Computed values

We ran r²SCAN+U and HSE06 on Ba2InMoO6 [I4/mmm] and found that its low-frequency dielectric constant is 26.4.
We ran r²SCAN+SOC on holes in CaIr2P2 [P3221] (remark: The undoped crystal's own electrons and holes change the coefficient by 10 μV/K or more up to 10¹⁸ per cm³ at 300 K, up to 10²⁰ at 600 K and up to 10²⁰ at 900 K, and the second set's often at heavier doping and lower temperature too. Those values, of which some even have their sign reversed, hang on the gap, and on giving electrons and holes the same relaxation time. r2SCAN usually makes a gap too narrow. HSE06 gives these bands a gap of 0.57 eV) and found that its (S²σ/τ)_max at T = 300 K is 15 ×10¹⁰ W/(m K² s), its (S²σ/τ)_max at T = 600 K is 27 ×10¹⁰ W/(m K² s) and its (S²σ/τ)_max at T = 900 K is 34 ×10¹⁰ W/(m K² s).